First-principles data

1. Ta2Co in I4/mcm: DFT (PBE) unit cell volume (Z = 4) 186.0 Å³
2. Y2ZnAl in #225: DFT-LDA cell volume (16 atoms) 347.2 Å³